With vdW-DF-cx, we obtain for Ga-site Sn (site 1 of 2) in tetragonal AgAuGa2Se4 in I-4 (on 1 of 10 sublattice sites) (remark: doubtful: it includes the strain energy of another functional's geometry) a substitution energy of 1.15 eV. With HSE06, we obtain for Al-site Ge in tetragonal aluminum niobate in I41md (on 1 of 6 sublattice sites) a substitution energy of 4.72 eV. With vdW-DF-cx, we obtain for Pt-site Al in 1T-platinum diselenide (on 1 of 9 sublattice sites) (remark: doubtful: it includes the strain energy of another functional's geometry) a substitution energy of -1.41 eV. Calculations on N-site S (site 2 of 5) in monoclinic CsSrN9 in C2/c (on 1 of 36 sublattice sites) with r2SCAN yield a substitution energy of 0.82 eV. Calculations on Br-site Cl (next to 1 Pd) in tetragonal Cs2PdHgBr6 in I4/mmm (on 1 of 24 sublattice sites) with PBEsol yield a substitution energy of -0.18 eV. With r²SCAN+SOC, we obtain for As substituting for Ge (next to 1 Si and 3 Sn) in Sn7Ge2Si5 in R3m (1 in 6) (remark: doubtful: it includes the strain energy of another functional's geometry) a substitution energy of 0.42 eV. Calculations on Te substituting for As (site 1 of 5) in Ga3Al4P2As5 in R3m (1 in 15) with AM05 (remark: doubtful: it includes the strain energy of another functional's geometry) yield a substitution energy of 1.08 eV. Calculations on Sc-site Y in tetragonal ScNi2Ge2 in I4/mmm (on 1 of 5 sublattice sites) with PBEsol yield a substitution energy of -0.49 eV. Calculations on Cd-site Cu (site 2 of 2) in monoclinic Cd2Zn3Te5 in Cm (on 1 of 6 sublattice sites) with vdW-DF3-opt1 (remark: doubtful: it includes the strain energy of another functional's geometry) yield a substitution energy of 1.06 eV. Calculations on Rh substituting for Ag in delafossite AgInO2 in R-3m (1 in 7) with PBEsol yield a substitution energy of 1.88 eV. Calculations on In-site Ga in tetragonal Sr2Cu3InGe4 in P-4m2 (on 1 of 4 sublattice sites) with r2SCAN yield a substitution energy of -0.15 eV. Calculations on Pt-site Mn in A15 Cr3Pt in Pm-3n (on 1 of 8 sublattice sites) with PBEsol yield a substitution energy of 0.08 eV. Calculations on Zn-site In in hexagonal MgZnGa in P-6m2 (on 1 of 12 sublattice sites) with PBEsol (remark: doubtful: the cell's symmetry or starting geometry may have kept it from a lower structure) yield a substitution energy of 0.30 eV. Calculations on S-site Cl in a sheet of MoSSe (on 1 of 12 sublattice sites) with PET-OMat-S (machine-learned potential) yield a substitution energy of 0.28 eV. With r²SCAN+D3(BJ)-ATM, we obtain for Cd-site Cu in tetragonal Mg2CdZnS4 in I-42m (on 1 of 4 sublattice sites) a substitution energy of 1.87 eV. With HSE06, we obtain for Y substituting for Hf (3-fold site) in Hf4BiAsP2 in P-6m2 (1 in 16) a substitution energy of -0.58 eV. Calculations on Ni-site Cu (11-fold site) in hexagonal CaNi6As4 in P-6m2 (on 1 of 18 sublattice sites) with PET-OMat-S (machine-learned potential) yield a substitution energy of 0.55 eV. With HSE06, we obtain for Ga-site Hg in tetragonal LaAuGa2Al4 in P4/mmm (on 1 of 8 sublattice sites) a substitution energy of 0.11 eV. With MACE-MPA-0 (machine-learned potential), we obtain for P-site Se (site 3 of 10) in triclinic SrSi7P10 in P1 (on 1 of 20 sublattice sites) a substitution energy of 0.17 eV. With r2SCAN, we obtain for Sn-site Ga (next to 3 Ag and 6 Lu) in trigonal LuAgSn in P31m (on 1 of 9 sublattice sites) a substitution energy of 0.05 eV. With HSE06, we obtain for Mo-site Cr (site 3 of 4) in orthorhombic Mo2SSe3 in Pmm2 (on 1 of 8 sublattice sites) (remark: doubtful: it includes the strain energy of another functional's geometry) a substitution energy of 2.14 eV. Calculations on Y substituting for La (next to 3 S and 3 Se) in La8AsSe4S3 in R-3m (1 in 16) with r2SCAN yield a substitution energy of 0.54 eV. Calculations on P substituting for Sn in half-Heusler TaCoSn in F-43m (1 in 8) with optPBE-vdW yield a substitution energy of -0.09 eV. Calculations on Se-site Cl (site 3 of 5) in monoclinic Hf2Pt2Se5Te3 in Pm (on 1 of 10 sublattice sites) with r²SCAN+D3(BJ) yield a substitution energy of -0.58 eV. Calculations on Zn-site Cd in tetragonal YHfZn2 in P4/mmm (on 1 of 16 sublattice sites) with HSE06 yield a substitution energy of 0.36 eV. Calculations on Lu substituting for La (site 1 of 2) in La2TaNbO8 in P2 (1 in 4) with HSE06 (remark: doubtful: it includes the strain energy of another functional's geometry) yield a substitution energy of 0.45 eV. Calculations on S-site Cl (site 3 of 6) in trigonal TiSn3S6Te2 in P3m1 (on 1 of 24 sublattice sites) with HSE06+D3(BJ) (remark: doubtful: it includes the strain energy of another functional's geometry) yield a substitution energy of 0.36 eV. Calculations on Se-site Cl (site 2 of 2) in orthorhombic Sc4Se3S in Cmmm (on 1 of 12 sublattice sites) with HSE06 yield a substitution energy of 1.36 eV. With HSE06, we obtain for Ba-site Sr (site 2 of 2) in monoclinic Ba2BiNbO6 in C2/c (on 1 of 8 sublattice sites) a substitution energy of -0.10 eV. With HSE06, we obtain for Pb substituting for As in Cu5SnAs in P4/mmm (1 in 4) (remark: doubtful) a substitution energy of 1.54 eV. Calculations on Ti-site Rh in columbite titanium dioxide (on 1 of 8 sublattice sites) with r²SCAN+D3(BJ)-ATM yield a substitution energy of 7.94 eV. Calculations on Sb substituting for As in La4GeAs2 in I-42d (1 in 8) with HSE06 (remark: doubtful: it includes the strain energy of another functional's geometry) yield a substitution energy of 0.56 eV.